According to r2SCAN, UIrGe (space group P-62m, hexagonal) has a unit cell volume (9 atoms) of 167.8 Å³ and a volume per atom of 18.64 Å³.
At the r2SCAN+D3(BJ)+SOC level, Sc2IrAg (space group P4/mmm, tetragonal) shows a conventional cell volume of 70.45 Å³, a number of formula units Z of 1 and a volume per atom of 17.61 Å³.
According to optPBE-vdW, Mn2PtSn (space group F-43m, cubic) (remark: not the ground state) has a cell volume V of 258.2 Å³ and a number of formula units Z of 4.
At the PBEsol level, NbW5CN5 (space group Pm, monoclinic) shows a volume of the unit cell (Z = 1) of 122.2 Å³.